r2SCAN meta-GGA gives CuIn5Y (space group #123) a shear modulus of 22.2 GPa, a Young's modulus of 59.7 GPa, a Poisson ratio of 0.34, a density of 7.45 g/cm³, a hydrostatic bulk modulus of 63.6 GPa and a universal anisotropy index of 0.51.
DFT (PBEsol) gives Ta4RuCo (space group I422) a density of states within about 0.2 eV of the Fermi level of 0.923 states/eV per atom, a shear modulus (Hill average) of 66.79 GPa, a Young's modulus (Hill average) of 183.3 GPa, an elastic constant C11 of 342.4 GPa, an elastic constant C12 of 209.1 GPa and an elastic constant C13 of 169.7 GPa.
r2SCAN meta-GGA predicts that CaNiS3Y (space group #63) has a net magnetic moment of 0.17 μB per atom.
AMSET (on r²SCAN's bands) predicts that BaCa2MgO8Si2 (space group #147) has a mobility of electrons in the photodiode of 39.2 cm²/(V s) and a mobility of holes in the photodiode of 1.0 cm²/(V s).
r2SCAN meta-GGA gives C2N2S2Zn (space group #12) a density of 2.43 g/cm³, an energy above competing phases of 320 meV/atom and a cohesive energy of 4.56 eV/atom.
r²SCAN+U gives Li2LaCu3Ru2O12 (space group Pn-3) (remark: the magnetic order is undecided) a net magnetic moment of 0.15 μB per atom.
r2SCAN meta-GGA gives Ba2CuGaZn6 (space group #166) a computed band gap of 0.00 eV.
DFT-LDA predicts that RbScTe2 (space group #194) has a volume of 31.4 Å³ per atom.